{"compound": "β-trisilicon tetranitride", "space_group": "P63/m, no. 176", "system": "magnesium–magnesium defect pair (Mg_Si–Mg_Si)", "method": "HSE06", "remark": "Mg_Si–Mg_Si(-4) may not be converged", "net spin magnetic moment ms at defect charge -4 [μ_B]": 0}
{"compound": "cubic Mo2Fe21B6", "space_group": "Fm-3m, no. 225", "method": "r2SCAN", "relative change in magnetic moment per unit volumetric strain, (dM/M)/(dV/V)": 0.92, "inverse volume compressibility [GPa]": 215}